Simulation summary

Task: estimate the MACE-MPA-0 (machine-learned potential) result for La2ScNbO7 (Ama2).
Answer: volume of the unit cell (Z = 4) 626.4 Å³

Task: estimate the r²SCAN+U result for Ag2CoGaF7 (Imma).
Answer: unit cell volume 579.9 Å³, number of formula units Z 4 and volume per atom 13.18 Å³

Q: What does MACE-MPA-0 (machine-learned potential) give for V2Pd3 (Cmcm)?
A: The volume of the conventional unit cell is 291.6 Å³, the number of formula units Z is 4 and the volume per atom is 14.58 Å³.

Q: What does PET-MAD-S 1.6 (machine-learned potential) give for Pt5Se3S (P1)?
A: The unit cell volume is 330.4 Å³ and the number of formula units Z is 2.